Computed values

Hf3Zr3Ta2N2 in Fmmm, No. 69 was studied in HISS, where its volume of the unit cell equals 712.4 Å³ and its number of formula units Z equals 4.

InGaAl4Sb4P2 in Cm, No. 8 was studied in DFT (PBEsol), where its volume of the conventional unit cell equals 643.6 Å³, its number of formula units Z equals 2 and its volume per atom equals 26.82 Å³.

TaTiMo2Si4 in Pm, No. 6 was studied in PET-MAD-S 1.6 (machine-learned potential), where its volume of the conventional unit cell (8 atoms) equals 115.7 Å³.

CaNi2PdZn2 in P-3m1, No. 164 was studied in DFT (r2SCAN), where its conventional cell volume equals 95.72 Å³ and its number of formula units Z equals 1.

ZnSiSb2 in P3m1 was studied in DFT (PBE), where its unit cell volume (Z = 1) equals 116.4 Å³.

Within MACE-MPA-0 (machine-learned potential), MnPd2As in Fm-3m, No. 225 is found to have a unit cell volume of 249.3 Å³ and a number of formula units Z of 4.

Within PET-MAD-S 1.6 (machine-learned potential), Ti2TaNbRu4 in P4/mmm is found to have a volume of the unit cell of 122.4 Å³ and a number of atoms in the cell of 8.

Within PBE+U, Tl2CoGaF7 in Imma, No. 74 is found to have a cell volume (Z = 4) of 703.1 Å³.

Li2Rh3Ge in R-3m was studied in DFT (r2SCAN), where its cell volume (hexagonal axes, Z = 3) equals 275.4 Å³.

CaCo10Ga3C in Fmm2, No. 42 was studied in DFT (PBE), where its unit cell volume equals 1522 Å³ and its number of formula units Z equals 8.

NdMgHg in P-62m, No. 189 was studied in DFT (r2SCAN), where its unit-cell volume equals 234.7 Å³, its number of atoms in the cell equals 9 and its volume per atom equals 26.08 Å³.

Within DFT (PBEsol), CdHg2ZnS4 in Cm, No. 8 is found to have a cell volume of 375.9 Å³, a number of atoms in the cell of 16 and a volume per atom of 23.49 Å³.

TaMoRuCoRh4 in Amm2 was studied in SOGGA, where its unit cell volume equals 216.0 Å³ and its number of atoms in the cell equals 16.

Within DFT (r2SCAN), CrPt9Au2 in P4/mmm, No. 123 (remark: doubtful) is found to have a volume of the unit cell (Z = 1) of 185.5 Å³ and a volume per atom of 15.46 Å³.

Within PET-OMat-S (machine-learned potential), Eu2Pt6Si in C2/m, No. 12 is found to have a conventional cell volume of 334.4 Å³, a number of formula units Z of 2 and a volume per atom of 18.58 Å³.

ScBe2C2 in P-3m1, No. 164 was studied in DFT (r2SCAN), where its unit cell volume equals 45.60 Å³ and its number of atoms in the cell equals 5.

Within DFT (PBEsol), Al4P2AsSb in Pmm2 is found to have a conventional cell volume of 184.4 Å³ and a number of formula units Z of 1.

Within r2SCANh, ZnAsP in Pna2_1, No. 33 is found to have a unit cell volume (12 atoms) of 258.4 Å³ and a volume per atom of 21.53 Å³.

Au3Sb2Sn in Cmmm, No. 65 was studied in PET-OMat-S (machine-learned potential), where its cell volume equals 282.1 Å³, its number of atoms in the cell equals 12 and its volume per atom equals 23.51 Å³.

TiRhIrPt in Pmmm, No. 47 was studied in DFT (r2SCAN), where its volume of the conventional unit cell equals 57.40 Å³ and its number of formula units Z equals 1.

ScTa2Ru3 in P4/mmm, No. 123 was studied in LAK, where its cell volume V equals 99.33 Å³ and its number of formula units Z equals 1.

Within r2SCAN+rVV10, CuGaGe2P4 in I-4, No. 82 is found to have a conventional cell volume of 306.9 Å³ and a number of atoms in the cell of 16.

Within DFT (PBEsol), Cd4BeTe5 in R3m is found to have a unit cell volume (hexagonal axes, Z = 3) of 951.6 Å³.

Within DFT (r2SCAN), Zr3Ti3Mo4Te3Se4S13 in P3, No. 143 is found to have a unit-cell volume (30 atoms) of 708.3 Å³.